{"formula": "Sr3Mn2WO9", "sg": "P-3m1, No. 164", "xc": "HSE", "theoretical gap of one spin [eV]": 3.71}